{"formula": "tetragonal LiPN2", "sg": "I-42d", "xc": "a thermal average over PBEsol's bands (fitted to HSE06's)", "n-type conductivity effective mass from HSE06 bands [m0]": 0.435, "m*h,cond (HSE06 bands) [m0]": 1.254}